compound  symmetry  method  remark  total spin moment per formula unit [μB]
Al₂V  #139  DFT-LDA  not the ground state  0.00
Na5(HPO4)(PO4)  Pmn21  r²SCAN  -  0.00
HfO₇Sr₃V  #107  GGA-PBEsol  another spin order may be lower  0.72
T′-phase CuO₄Pr₂  -  GGA-PBE  other calculations of this phase find no net moment  3.54